Task: estimate the r2SCAN+SOC result for Pb8Au3AgCa4 (I-42m) (remark: doubtful: it includes the strain energy of another functional's geometry).
Answer: E_mix (ref. CaAgPb2 and CaAuPb2, both P4/nmm) -2.282 meV atom⁻¹